| Crystal | Symmetry | Theory | Remark | Result |
|---|---|---|---|---|
| ordered NbW0.2Mo0.8 | P4/mmm | PET-OMat-S (machine-learned potential) | - | shear modulus (Hill average) 56.11 GPa; Young's modulus (Hill average) 154.8 GPa; elastic constant C11 336.0 GPa; elastic constant C12 153.4 GPa; elastic constant C13 153.6 GPa; elastic constant C33 337.5 GPa |
| Co4 Nb1 V3 | I4/mmm | PET-OMat-S (machine-learned potential) | - | shear modulus (Hill average) 64.56 GPa; Young's modulus (Hill average) 175.6 GPa; highest zone-centre vibration of the computed cell 319.4 cm⁻¹; energy of mixing from CoV and CoNb in the P4/mmm structure 33.31 meV/atom; Poisson's ratio (Hill average) 0.360; longitudinal speed of sound in a polycrystal 6.048 km/s |
| AlFeO3 | Amm2 | PBEsol | not the ground state; doubtful | shear modulus (Hill average) 64.61 GPa; Young's modulus (Hill average) 170.3 GPa; Poisson's ratio (Hill average) 0.318; longitudinal speed of sound in a polycrystal 7.502 km/s; transverse speed of sound in a polycrystal 3.874 km/s; elastic Debye temperature 597.5 K |
| Ca1 La1 Ni2 Si4 | Amm2 | PET-OMat-S (machine-learned potential) | - | shear modulus (Hill average) 55.18 GPa; Young's modulus (Hill average) 139.5 GPa; Poisson's ratio (Hill average) 0.264; longitudinal speed of sound in a polycrystal 5.959 km/s; transverse speed of sound in a polycrystal 3.374 km/s; elastic Debye temperature 430.2 K |
| Br6 Cd1 Ga1 Rb1 | P312 | PBEsol | - | shear modulus (Hill average) 5.60 GPa; Young's modulus (Hill average) 14.93 GPa; elastic constant C11 30.81 GPa; elastic constant C12 16.21 GPa; elastic constant C13 10.00 GPa |
| Heusler Co2FeGe | - | PET-OMat-S (machine-learned potential) | - | shear modulus (Hill average) 62.95 GPa; Young's modulus (Hill average) 167.9 GPa; elastic constant C11 208.8 GPa; elastic constant C12 147.4 GPa; elastic constant C44 101.3 GPa; Poisson's ratio (Hill average) 0.333 |
| ordered Hf5Zn0.5Cd0.5 | I4/mmm | PET-OMat-S (machine-learned potential) | - | shear modulus (Hill average) 41.47 GPa; Young's modulus (Hill average) 108.8 GPa; highest zone-centre vibration of the computed cell 147.1 cm⁻¹; energy of mixing from Hf5Zn and Hf5Cd in the P4/mmm structure 15.34 meV/atom; Poisson's ratio (Hill average) 0.311; longitudinal speed of sound in a polycrystal 3.475 km/s |